Calculated properties

Formula	Symmetry	Case	Functional	Remark	Result
In4 P4 S1 Zn1	R3m, no. 160	(112̄0)-oriented surface, top layer In4 P4 S1 Zn1, then In4 P4 S1 Zn1	r2SCAN+rVV10	-	outer atoms move out from slab middle (Zn) -0.69 Å; outer atoms move out from slab middle (P) 0.28 Å; outer atoms move out from slab middle (S) -0.29 Å
ZnMo2O7	P21	-	r2SCAN	signs depend on the cell's orientation	second-harmonic coefficient (d22) 2.72 pm/V; second-harmonic coefficient (d23) -1.34 pm/V; second-harmonic coefficient (d16) 0.60 pm/V; second-harmonic coefficient (d14) 0.31 pm/V
(NH₄)₂Nd₂(CO₃)(C₂O₄)₃·2H₂O	P1̄, no. 2	-	r2SCAN+rVV10 shifted to the HSE06 gap	4f levels left out	onset of direct absorption at 1 per μm 5.15 eV; calculated onset above band gap 0.23 eV; onset of direct absorption at 10 per μm 6.24 eV; direct absorption at 589 nm 0.00 per μm; efficiency of an ideal solar cell 0.5 μm thick by direct absorption 0.0 %
As1 Li2 Mn1 O6	C2, no. 5	-	HSE06	-	sizes of the largest moments within atomic spheres (Mn) 2.51 μB; sizes of the largest moments within atomic spheres (O) 0.39 μB
wolframite-type GaTaO₄	P2/c, no. 13	H interstitial	r2SCAN with HSE06 band edges	further charges may be stable	zero phonon line (hole capture at charge 0) 4.52 eV; relaxation energy (hole capture at charge 0) 1.05 eV; mean phonon energy (hole capture at charge 0) 70 meV; lower bound on the Huang Rhys factor (hole capture at charge 0) 15.0; classical barrier to nonradiative capture (hole capture at charge 0) 2.85 eV; emission peak if radiative (hole capture at charge 0) 3.47 eV
lithium chromium tin chloride (LiCrSnCl₆)	P3̄1c, no. 163	-	HSE06	-	sizes of the largest moments within atomic spheres (Cr) 2.78 μB
C₆H₇ClCoN₂O₃	P2₁/c, no. 14	-	r2SCAN+rVV10	-	net moment 0.00 μB/atom
Li2CrP2O7	P21	-	r2SCAN+U	-	field gradient Vzz (Cr) -2.94 ×10²¹ V/m²; field gradient's asymmetry (Cr) 0.39; quadrupole coupling size (Cr) 10.7 MHz; highest NQR line (Cr) 5.46 MHz